When BaPtAgBi2 (space group P4/nmm) is calculated with r2SCAN+rVV10, the energy above the convex hull is 0.0 meV/atom, the cohesive energy per atom is 3.95 eV per atom, the total DOS at the Fermi energy is 0.27 per eV per atom, the bare linear specific-heat coefficient γb is 3.20 mJ/(mol K²), the mass density is 10.45 g cm⁻³ and the DFT+SOC formation energy is -0.580 eV per atom.
When Ti4TaBi (space group P-1) is calculated with r2SCAN, the energy above the convex hull is 79 meV/atom, the cohesive energy per atom is 4.88 eV per atom, the total DOS at the Fermi energy is 0.67 per eV per atom, the bare linear specific-heat coefficient γb is 9.42 mJ/(mol K²), the mass density is 8.51 g cm⁻³ and the DFT+SOC formation energy is -0.027 eV per atom.
We ran r2SCAN on HoNiGa4 (space group Cmcm) and found that its energy above the convex hull is 0.0 meV/atom, its total DOS at the Fermi energy is 0.29 per eV per atom, its bare linear specific-heat coefficient γb is 4.08 mJ/(mol K²) and its mass density is 8.38 g cm⁻³.
We ran r2SCAN on triclinic NbPd7Pt4 (space group #2) and found that its energy above the convex hull is 38 meV/atom, its cohesive energy per atom is 5.06 eV per atom, its total DOS at the Fermi energy is 0.96 per eV per atom, its bare linear specific-heat coefficient γb is 27.1 mJ/(mol K²), its mass density is 14.76 g cm⁻³ and its DFT+SOC formation energy is -0.240 eV per atom.
When BaNiGa (space group P21/c) is calculated with r2SCAN, the energy above the convex hull is 0.0 meV/atom, the cohesive energy per atom is 3.55 eV per atom, the total DOS at the Fermi energy is 0.66 per eV per atom, the bare linear specific-heat coefficient γb is 4.65 mJ/(mol K²) and the mass density is 5.80 g cm⁻³.
We ran r2SCAN on orthorhombic SrHf2N3 (space group #71) and found that its energy above the convex hull is 43 meV/atom, its cohesive energy per atom is 6.49 eV per atom, its total DOS at the Fermi energy is 0.27 per eV per atom, its bare linear specific-heat coefficient γb is 3.84 mJ/(mol K²), its mass density is 9.21 g cm⁻³ and its DFT+SOC formation energy is -1.678 eV per atom.
When orthorhombic Mn5Ru6Ga (space group #65) is calculated with r2SCAN, the energy above the convex hull is 12 meV/atom, the cohesive energy per atom is 4.91 eV per atom, the total DOS at the Fermi energy is 0.51 per eV per atom, the bare linear specific-heat coefficient γb is 14.5 mJ/(mol K²) and the mass density is 9.82 g cm⁻³.
We ran r2SCAN on hexagonal Ti2PtAs2 (space group #194) and found that its energy above the convex hull is 271 meV/atom, its cohesive energy per atom is 4.87 eV per atom, its total DOS at the Fermi energy is 0.34 per eV per atom, its bare linear specific-heat coefficient γb is 4.00 mJ/(mol K²), its mass density is 8.52 g cm⁻³ and its DFT+SOC formation energy is -0.709 eV per atom.